{"compound": "K3ThF7", "space_group": "Cm", "method": "r²SCAN", "DOS effective mass m_d* of the conduction band [mₑ]": 0.74, "N_c at 300 K [cm⁻³]": 1.6e+19, "E_CB2 − E_CB1 [eV]": 1.09, "hole mass [mₑ]": 20, "effective hole mass for density of states calculations [mₑ]": 20, "effective density of states in the valence band at 300 K [cm⁻³]": 2.2e+21}
{"compound": "tetragonal BaLaIn", "space_group": "P4/nmm, no. 129", "method": "r²SCAN", "worst-axis ρ_0λ [×10⁻¹⁶ Ω m²]": 352}
{"compound": "Ti2TaAl3", "space_group": "Cmmm", "method": "r²SCAN", "remark": "metallic, and in good metals electrons carry most of the heat", "Wiedemann–Franz electronic thermal conductivity at 300 K [W m⁻¹ K⁻¹]": 40, "ratio of bulk to shear moduli (K/G)": 1.65, "longitudinal sound velocity [km s⁻¹]": 6.34, "shear wave velocity [km s⁻¹]": 3.67, "v_m [km s⁻¹]": 4.07, "θ_Debye [K]": 480, "minimum lattice thermal conductivity κ_min [W m⁻¹ K⁻¹]": 1.2}
{"compound": "baddeleyite-type niobium(V) oxynitride", "system": "N self-interstitial", "method": "r²SCAN with HSE06 band edges", "remark": "further charges may be stable", "PL band width W(300 K) for electron capture by the 0 state [eV]": 0.52}
{"compound": "tetragonal MgHgSe2", "space_group": "P-4m2, no. 115", "system": "Cr incorporated on the Mg sublattice, in the growth that favours it most", "method": "r²SCAN+rVV10 with HSE06 band edges", "remark": "further charges may be stable", "defect formation energy with E_F halfway between the VBM and CBM [eV]": 1.01}
{"compound": "RbNaNiP2", "space_group": "Cmcm", "method": "r²SCAN", "splitting of the top two valence bands [eV]": 0.71}
{"compound": "monoclinic MgHgS2(010) slab", "space_group": "Cm, no. 8", "system": "5.7 Å film", "method": "HSE06", "valence band maximum below the vacuum level [eV]": 6.32}
{"compound": "trigonal Ta3ZrW2C3", "space_group": "P3m1, no. 156", "method": "PET-OMat-S (machine-learned potential)", "remark": "without LO-TO splitting", "highest phonon wavenumber at q = 0 (without LO–TO splitting) [cm⁻¹]": 638}
{"compound": "GeSiS4", "space_group": "I-4", "system": "interstitial H", "method": "HSE06", "(+/−) CTL above the VBM [eV]": 2.43, "(+/−) CTL below the CBM [eV]": 1.15}
{"compound": "orthorhombic CdZnS2", "space_group": "Pna2_1, no. 33", "system": "vacancy on the Zn sublattice", "method": "r²SCAN with HSE06 band edges", "PL band width W(300 K) for electron capture by the -1 state [eV]": 0.36}
{"compound": "orthorhombic BaCa4Mg", "space_group": "Pmma, no. 51", "method": "r²SCAN", "magnetic moment [μB/atom]": 0.02}
{"compound": "TiCoRuGa", "space_group": "F-43m", "method": "r²SCAN", "calculated E_gap [eV]": 0.00}
{"compound": "tetragonal SrIr2As2", "space_group": "I4/mmm, no. 139", "method": "r²SCAN", "density of states N(E) averaged over approximately E_F ± 0.4 eV [states/eV per atom]": 0.398}
{"compound": "monoclinic Rb2ThCl4F2", "space_group": "C2/m, no. 12", "method": "r²SCAN+rVV10", "E_f [eV per atom]": -2.95}
{"compound": "natrotantite (Na2Ta4O11)", "method": "r²SCAN", "one-dimensional rms displacement of Na atoms at 0 K [Å]": 0.075, "one-dimensional rms displacement of Ta atoms at 0 K [Å]": 0.028, "one-dimensional rms displacement of O atoms at 0 K [Å]": 0.056}
{"compound": "PbSe(100)/AgGaSe2(101) heterostructure", "method": "r²SCAN+rVV10 with HSE06 band edges", "hole barrier from PbSe into AgGaSe2 [eV]": 0.743, "electron barrier from AgGaSe2 into PbSe [eV]": -0.334}
{"compound": "tetragonal Mg3ZnO4", "space_group": "P4/mmm, no. 123", "system": "Gd incorporated on the Zn sublattice", "method": "HSE06", "remark": "4f levels left out", "(+/0) CTL above the VBM [eV]": 4.49, "(+/0) CTL below the CBM [eV]": 0.03}
{"compound": "tetragonal Nb2In", "space_group": "I4/mmm, no. 139", "method": "r²SCAN", "single-crystal elastic constant C11 [GPa]": 214, "single-crystal elastic constant C12 [GPa]": 139, "single-crystal elastic constant C13 [GPa]": 95.8, "single-crystal elastic constant C33 [GPa]": 198, "single-crystal elastic constant C44 [GPa]": 90.9, "single-crystal elastic constant C66 [GPa]": 104}
{"compound": "monoclinic PoS2", "space_group": "C2/m, no. 12", "method": "r²SCAN + SOC", "spin splitting of the valence band [meV]": 0.00, "valence-band linear Rashba/Dresselhaus spin-splitting coefficient [eV Å]": 0.00, "conduction-band spin splitting [meV]": 0.00, "conduction-band spin-splitting coefficient α [eV Å]": 0.00}
{"compound": "trigonal SrBeSbH", "space_group": "P3m1, no. 156", "system": "+3% uniaxial strain along [0001]", "method": "DD-PBE0", "calculated direct gap E_g,dir [eV]": 2.743}
{"compound": "orthorhombic Ba4P2O", "space_group": "Cmce, no. 64", "system": "n-type carriers", "method": "r²SCAN + SOC", "Seebeck coefficient at 900 K and a carrier concentration of 1e+18 cm⁻³ [μV K⁻¹]": -562, "Seebeck coefficient at 900 K and a carrier concentration of 1e+19 cm⁻³ [μV K⁻¹]": -368, "Seebeck coefficient at 900 K and a carrier concentration of 1e+20 cm⁻³ [μV K⁻¹]": -184, "Seebeck coefficient at 900 K and a carrier concentration of 1e+21 cm⁻³ [μV K⁻¹]": -80}
{"compound": "tetragonal Zr4TaC4(100) slab", "space_group": "I4/m, no. 87", "system": "10.9 Å film", "method": "SevenNet-0 (machine-learned potential)", "surface energy [J m-2]": 1.89}
{"compound": "2D heterostructure SnSe/In2Se3-oct", "method": "r²SCAN+rVV10 with HSE06 band edges", "remark": "unreliable, as it has next to no gap; this method failed a lab check: barrier for holes", "hole barrier from In2Se3-oct into SnSe [eV]": -1.539}
{"compound": "orthorhombic Ca2Pt2Sn", "space_group": "Immm, no. 71", "method": "BEEF-vdW", "E_f [eV per atom]": -0.90}